{"compound": "monoclinic ordered Ge0.75Si0.25", "space_group": "C2/m", "method": "GFN1-xTB (tight binding)", "cell volume [Å³]": 378.9, "number of atoms in the cell": 16, "volume per atom [Å³]": 23.68}